r2SCAN run on tetragonal silver periodate (I4_1/a, no. 88) finished: distance to the convex hull = 147 meV per atom, cohesive energy of the solid = 2.71 eV per atom, ρ_calc = 5.82 g/cm³, formation energy with SOC = -0.110 eV per atom; vs experiment: density 5.57 g/cm³
r2SCAN run on rhombohedral Am3 O6 Sc1 (R-3, no. 148) finished: distance to the convex hull = 36 meV per atom, cohesive energy of the solid = 6.13 eV per atom, ρ_calc = 9.41 g/cm³, formation energy with SOC = -3.399 eV per atom
r2SCAN+rVV10 run on rhombohedral At2 Fr1 Rb1 (R-3m, no. 166) finished: distance to the convex hull = 32 meV per atom, ρ_calc = 5.26 g/cm³, formation energy with SOC = -1.400 eV per atom
r2SCAN+rVV10 run on orthorhombic ordered Mg0.25Cd0.75Te (Amm2, no. 38) finished: distance to the convex hull = 2 meV per atom, cohesive energy of the solid = 2.62 eV per atom, ρ_calc = 5.28 g/cm³, formation energy with SOC = -0.635 eV per atom